Calculated properties

r²SCAN+rVV10 predicts that Pa3Sb4 (100) (space group #220) (terminated by half a plane of Pa, with 2 Sb beneath) has a work function of 3.77 eV. r²SCAN+U predicts that Sr3Co2O6 (space group #64) has a shear modulus of 60 GPa and a Young's modulus of 152 GPa.